With r²SCAN, we obtain for In1 Ni1 Pd4 [C2/m] a magnetic moment of 0.2 Bohr magnetons per atom. Calculations on Cd3 Mg1 Te4 [I-42m] with r2SCAN+rVV10 shifted to the HSE06 gap yield a computed absorption onset energy minus bandgap of 0.03 eV, a direct absorption edge (α = 10 μm⁻¹) of 3.14 eV, an absorption coefficient at 589 nm from direct transitions of 1.9 per μm and a limiting efficiency of a 0.5-micrometre-thick solar cell based on the direct absorption spectrum of 21.2 %. With r²SCAN, we obtain for amorphous 72.4Ta2O5·27.6SiO2 (remark: a learned potential made the glass) an ε(0) of 12.910. With HSE06, we obtain for Mn on the Nb site in monoclinic SrNb2O6 (reduced coordinates (0.01, 0.53, 0.14), position 4e) (remark: further charges may be stable) a (0/2+) transition level above the valence band of 0.73 eV, a (0/2+) transition level below the conduction band of 3.80 eV, a (-/0) acceptor level above the valence band of 1.01 eV, a (-/0) acceptor level below the conduction band of 3.52 eV, a (2-/-) double acceptor level above the valence band of 2.74 eV and a (2-/-) double acceptor level below the conduction band of 1.79 eV. Calculations on Au2 F8 Zn1 [C2/m] with rVV10 yield a minimum optical phonon frequency ω_min at the Γ point (imaginary modes negative) of 16.46 1/cm. With r²SCAN, we obtain for Cu3 Ti2 Zr3 [Immm] a mean Ti spin magnetic moment including the spin polarization it induces of 0.51 μB. Calculations on a C1 F1 N1 S1 Sn1(010) slab [Pnma] (outermost layer C1 F1 N1 S1 Sn1, subsurface C1 F1 N1 S1 Sn1) with r2SCAN+rVV10 yield an outward displacement of the outermost Sn atoms relative to the slab centre of -0.16 Å, an outward displacement of the outermost C atoms relative to the slab centre of -0.15 Å, an outward displacement of the outermost N atoms relative to the slab centre of -0.29 Å, an outward displacement of the outermost S atoms relative to the slab centre of 0.03 Å and an outward displacement of the outermost F atoms relative to the slab centre of -0.01 Å. Calculations on crystalline Hf3W on amorphous HfO2 with 2 O/nm² between them with r²SCAN (remark: a learned potential made the glass; this method failed its lab check) yield a Φ_m,eff of 3.602 eV. Calculations on Al4 Ca2 Ir1 Pt3 [P-4m2] with r²SCAN yield a principal component of the electric field gradient at the calcium site of 0.76 ×10²¹ V/m², a quadrupole asymmetry parameter for calcium of 0.57, an unsigned quadrupole coupling constant (QCC) of Ca of 0.748 MHz and a Ca NQR frequency ν_NQR (highest line) of 0.155 MHz. With HSE06+SOC, we obtain for valence-band holes in spinel ZnSc2S4 a (PF/τ)_max (300 K, abs(S) ≥ 100 μV/K) of 9.6 ×10¹⁰ W/(m K² s). Calculations on Al1 La1 Te2 [Pm] with r2SCAN+rVV10 yield a formation energy per atom of -1.2 eV per atom. Calculations on Ag2 Si3 Y3 [Cmcm] with r²SCAN yield a N(E_F) of 0.23 per eV per atom.